Computed values

crystal  space group  system  functional  remark  result  expt.
thallium cobalt trichloride  Pbca, No. 61  -  r2SCAN+U  -  average net Bader charge per Tl atom 0.81 e; average net Bader charge per Co atom 1.26 e; average net Bader charge per Cl atom -0.69 e  -
C12H8O14Sr2  P-1, No. 2  electrons  r2SCAN with spin–orbit coupling  The electrons are so heavy that they may hop rather than move in bands, which the calculation assumes  Seebeck coefficient at 600 K and a carrier concentration of 1e+18 cm⁻³ -732 μV/K; Seebeck coefficient at 600 K and a carrier concentration of 1e+19 cm⁻³ -533 μV/K; Seebeck coefficient at 600 K and a carrier concentration of 1e+20 cm⁻³ -333 μV/K; Seebeck coefficient at 600 K and a carrier concentration of 1e+21 cm⁻³ -120 μV/K  -
AlAgCu  P21/m, No. 11  -  r²SCAN  -  intraband plasma frequency 7.41 eV; v_F,rms 10.7 ×10⁵ m/s; ρ_0λ product 9.83 ×10⁻¹⁶ Ω m²; min. plasma freq. 6.75 eV; max. plasma freq. 7.88 eV; best-axis ρλ 9.01 ×10⁻¹⁶ Ω m²  -
hexagonal NbSe2(0001)/trigonal Ti2O(0001) junction  -  -  r2SCAN+rVV10  -  work of separation per unit area 3.03 J/m2; shortest interfacial contact distance 2.46 Å; contact potential 1.02 eV  -
tausonite (strontium titanate)  -  -  DD-RSH-CAM  -  theoretical largest energy gap near the Fermi level 4.374 eV; theoretical E_gap (HOMO-LUMO) 4.374 eV  band gap 3.1 eV (cubic perovskite)
VSnMnSe3  Cmcm, No. 63  -  r²SCAN  -  average net Bader charge per Mn atom 0.95 e; average net Bader charge per Sn atom 0.50 e; average net Bader charge per V atom 1.34 e; average net Bader charge per Se atom -0.93 e  -
BaAs3F15  P212121, No. 19  -  HSE  -  theoretical smallest direct gap 7.09 eV; theoretical E_g^SOC 7.09 eV  -
hexagonal GaN(11-20)/cubic GaP(110) junction, lattice match 2  -  -  r2SCAN+rVV10  -  work of separation per unit area 1.03 J/m2; shortest interfacial contact distance 1.82 Å; interfacial dipole -0.214 eV  -